{"formula": "rhombohedral Pb2ZrSnO6", "sg": "R3m", "xc": "SevenNet-0 (machine-learned potential)", "conventional cell volume (hexagonal axes) [Å³]": 441.6, "number of atoms in the cell": 30}
{"formula": "cubic Hf3N4", "sg": "I-43d", "xc": "r2SCAN", "conventional cell volume [Å³]": 301.8, "number of formula units Z": 4}
{"formula": "hexagonal LiCo6Ge6", "sg": "P6/mmm", "xc": "PBE", "conventional cell volume (13 atoms) [Å³]": 169.1, "volume per atom [Å³]": 13.01}
{"formula": "MnRu3", "sg": "Pmmm", "xc": "PBE", "conventional cell volume (Z = 1) [Å³]": 53.35}
{"formula": "Y4AgAl", "sg": "P4/mmm", "xc": "r2SCAN", "conventional cell volume [Å³]": 161.9, "number of atoms in the cell": 6}
{"formula": "tetragonal Sn2CGe", "sg": "P-4m2", "xc": "LDA", "conventional cell volume [Å³]": 82.58, "number of formula units Z": 1}
{"formula": "triclinic CsK3H4O4", "sg": "P1", "xc": "PBEsol", "conventional cell volume [Å³]": 174.2, "number of atoms in the cell": 12, "volume per atom [Å³]": 14.52}
{"formula": "hexagonal ScNiAs", "sg": "P63mc", "xc": "r2SCAN", "conventional cell volume [Å³]": 92.52, "number of formula units Z": 2}
{"formula": "Li3MgPt2H12", "sg": "P-4m2", "xc": "r2SCAN", "conventional cell volume (18 atoms) [Å³]": 146.0}
{"formula": "monoclinic CaYF5", "sg": "C2/c", "xc": "r2SCAN", "conventional cell volume [Å³]": 353.6, "number of atoms in the cell": 28}
{"formula": "BaCaO2", "sg": "R-3m", "xc": "AM05", "conventional cell volume (hexagonal axes) [Å³]": 301.8, "number of formula units Z": 3}
{"formula": "cubic Laves phase LaPt2", "xc": "PET-OMat-S (machine-learned potential)", "conventional cell volume (24 atoms) [Å³]": 485.7, "volume per atom [Å³]": 20.24}
{"formula": "Ni2GeSi", "sg": "Pmc21", "xc": "MACE-MPA-0 (machine-learned potential)", "conventional cell volume (8 atoms) [Å³]": 102.9}
{"formula": "tetragonal Ca2AuCu", "sg": "P4/mmm", "xc": "r2SCAN", "conventional cell volume [Å³]": 91.07, "number of formula units Z": 1}
{"formula": "monoclinic InHfTe3", "sg": "C2/m", "xc": "r2SCAN+rVV10", "conventional cell volume (Z = 4) [Å³]": 662.0, "volume per atom [Å³]": 33.10}
{"formula": "orthorhombic In2CuVS4", "sg": "Amm2", "xc": "PBEsol", "conventional cell volume (16 atoms) [Å³]": 349.7, "volume per atom [Å³]": 21.86}
{"formula": "cubic HgTe", "sg": "Pa-3", "xc": "r2SCAN+rVV10", "conventional cell volume [Å³]": 501.3, "number of formula units Z": 8}
{"formula": "tetragonal Pb4SnSe5", "sg": "I4/mmm", "xc": "PET-OMAD-S (machine-learned potential)", "conventional cell volume [Å³]": 560.8, "number of atoms in the cell": 20, "volume per atom [Å³]": 28.04}
{"formula": "rhombohedral Cd3TeO6", "sg": "R-3", "xc": "HSE06", "conventional cell volume (hexagonal axes, 60 atoms) [Å³]": 813.6}
{"formula": "AlB2", "sg": "P6/mmm", "xc": "optB88-vdW", "conventional cell volume (3 atoms) [Å³]": 25.79, "volume per atom [Å³]": 8.595}
{"formula": "monoclinic FrGaS2", "sg": "C2/c", "xc": "HSE06", "conventional cell volume [Å³]": 534.8, "number of formula units Z": 4, "volume per atom [Å³]": 33.43}
{"formula": "monoclinic La4SbP2Te", "sg": "P2/m", "xc": "HSE06", "conventional cell volume [Å³]": 245.3, "number of formula units Z": 1}
{"formula": "monoclinic ordered Ge0.5Si2.5N4", "sg": "Pm", "xc": "PET-OMat-S+D3(BJ) (machine-learned potential)", "conventional cell volume [Å³]": 150.6, "number of atoms in the cell": 14}
{"formula": "orthorhombic Y2CoCuGa2", "sg": "Pmc21", "xc": "r2SCAN", "conventional cell volume [Å³]": 223.0, "number of formula units Z": 2, "volume per atom [Å³]": 18.58}